GGA-PBEsol gives diiron nitride [P-31m] a conventional cell volume (9 atoms) of 81.89 Å³.

PET-OMAD-S (machine-learned potential) predicts that InCdAu6Sc8 [C2/m] has a conventional cell volume of 621.8 Å³ and a number of atoms in the cell of 32.